Crystal & Space group & Case & measured & Method & Result \\
\hline
Fe$_2$Pd$_8$Pt & C2/m, #12 & - & - & r²SCAN & atomic volume 14.6 Å³ per atom \\
U-Fe-In compound UFe2In & Fm-3m & - & - & LDA & heat of formation 0.10 eV per atom \\
ordered Cd$_{0.25}$Zn$_{0.75}$Te & P$\bar{4}$3m, #215 & interstitial hydrogen atom (H$_{\mathrm{i}}$) & - & DD-RSH-CAM & (-1/+1) defect level above the top of the valence band 1.29 eV; (-1/+1) defect level below the bottom of the conduction band 1.20 eV \\
Li$_3$As (lithium arsenide) & P6$_3$/mmc, #194 & - & density = 2.42 g/cm³ (Na3As type) & HSE06 & computed direct band gap 2.54 eV; calculated density 2.52 g cm⁻³; ΔE vs. competing phases -124 meV/atom \\
Fe3Al & Fm-3m & Pb substituting for Al, 12.5% Pb & - & PBEsol+DMFT & largest paramagnetic-state d-shell local moment at long times 2.356 μB; instantaneous d-shell moment (maximum over sites) 2.633 μB \\
Sr$_2$PdPt & Fm$\bar{3}$m, #225 & - & - & r²SCAN & ω$_p$ 2.00 eV; root mean square (RMS) electron velocity on the Fermi surface 5.98 ×10⁵ m/s; resistivity–mean free path product (ρλ) 79.3 ×10⁻¹⁶ Ω m² \\
CuPtWO6 & Pc & at 300 K & - & r²SCAN & median mean free path of heat-carrying phonons 48 nm; thermal-conductivity-weighted median phonon group velocity 2.8 km s⁻¹; median lifetime of heat-carrying phonons 13 ps \\
ordered Ga$_{0.5}$Al$_{0.5}$P$_{0.5}$As$_{0.5}$ & R3m, #160 & -1% axial strain in the [0001] direction & - & rSCAN & computed bandgap 1.61 eV \\